{"compound": "HfZr2S2Se2Te2", "space_group": "Cm", "method": "r²SCAN+D3(BJ)", "unit cell volume [Å³]": 484.3, "number of formula units Z": 2}